When K12PaO7 (space group R-3) is calculated with hybrid DFT (HSE06), the computed bandgap is 0.0 eV.
We ran hybrid DFT (HSE06) on C3H2F3N3S (space group P2_1/c) and found that its computed bandgap is 4.2 eV.